Computed values

Q: What does r²SCAN give for Gd₂YN₃ [P3̄m1]?
A: The modulus of rigidity (G) is 119 GPa, the elastic modulus is 286 GPa, the Poisson coefficient is 0.21, the density is 8.14 g/cm^3, the bulk modulus (K) is 163 GPa and the elastic anisotropy index Aᵁ is 0.00.

Task: estimate the r2SCAN+U+rVV10 result for K₂Cu₃Ge₅O₁₄ [P1̄].
Answer: modulus of rigidity (G) 35 GPa and elastic modulus 90 GPa

Task: estimate the r²SCAN result for YScRh₄Ga₂ [P4/mmm].
Answer: modulus of rigidity (G) 69.9 GPa, elastic modulus 184 GPa, Poisson coefficient 0.31, density 9.10 g/cm^3, bulk modulus (K) 165 GPa and elastic anisotropy index Aᵁ 0.02

Q: What does r²SCAN give for Sc3CuAu2In3 [P-62m]?
A: The modulus of rigidity (G) is 57.5 GPa, the elastic modulus is 145 GPa, the Poisson coefficient is 0.26, the density is 8.83 g/cm^3, the bulk modulus (K) is 101 GPa and the elastic anisotropy index Aᵁ is 0.45.

Task: estimate the r2SCAN+rVV10 result for LaAgSnTe₃ [P2₁/m].
Answer: modulus of rigidity (G) 21.4 GPa, elastic modulus 54.4 GPa, Poisson coefficient 0.27, density 6.58 g/cm^3, bulk modulus (K) 37.3 GPa and elastic anisotropy index Aᵁ 1.2

Task: estimate the r2SCAN+rVV10 result for InSn₆Te₈ [R3̄].
Answer: modulus of rigidity (G) 10 GPa and elastic modulus 25 GPa

Task: estimate the r2SCAN+rVV10 result for Ag₂In₂Te₃Se [C2].
Answer: modulus of rigidity (G) 13.4 GPa, elastic modulus 36.6 GPa, Poisson coefficient 0.37, density 5.90 g/cm^3, bulk modulus (K) 46.4 GPa and elastic anisotropy index Aᵁ 1.0

Task: estimate the PBEsol result for LaZnAl₃As₄O [P3m1].
Answer: modulus of rigidity (G) 42 GPa and elastic modulus 108 GPa

Q: What does r²SCAN give for V₂Au [C2/m]?
A: The modulus of rigidity (G) is 56.0 GPa, the elastic modulus is 150 GPa, the Poisson coefficient is 0.34, the density is 11.1 g/cm^3, the bulk modulus (K) is 153 GPa and the elastic anisotropy index Aᵁ is 1.4.

Q: What does r²SCAN give for ScZrB24 [R-3m]?
A: The modulus of rigidity (G) is 210 GPa, the elastic modulus is 484 GPa, the Poisson coefficient is 0.15, the density is 3.25 g/cm^3, the bulk modulus (K) is 232 GPa and the elastic anisotropy index Aᵁ is 0.36.

Q: What does r²SCAN give for CaRuSb [P4/nmm]?
A: The modulus of rigidity (G) is 40.3 GPa, the elastic modulus is 102 GPa, the Poisson coefficient is 0.27, the density is 6.34 g/cm^3, the bulk modulus (K) is 72.0 GPa and the elastic anisotropy index Aᵁ is 1.0.

Task: estimate the r2SCAN+rVV10 result for BaSiP₂ [C2/c].
Answer: modulus of rigidity (G) 34 GPa and elastic modulus 86 GPa

Q: What does r2SCAN+rVV10 give for Nb₄Sb₃Se₄S₄ [P1̄]?
A: The modulus of rigidity (G) is 16 GPa and the elastic modulus is 42 GPa.

Task: estimate the r²SCAN result for Cu₁₈In₉Ga₈CmO₃₆ [P3̄m1].
Answer: modulus of rigidity (G) 45 GPa and elastic modulus 122 GPa

Task: estimate the r²SCAN result for ScIr7 [Fm-3m].
Answer: modulus of rigidity (G) 201 GPa, elastic modulus 499 GPa, Poisson coefficient 0.24, density 19.9 g/cm^3, bulk modulus (K) 323 GPa and elastic anisotropy index Aᵁ 0.26

Q: What does r2SCAN+U give for ZnFeIn₂Ga₂O₇N [Cm]?
A: The modulus of rigidity (G) is 66 GPa and the elastic modulus is 175 GPa.